First-principles data

Ni8GeSi7 in P-1 by DFT-r2SCAN → unit cell volume 386.2 Å³, number of formula units Z 2, volume per atom 12.07 Å³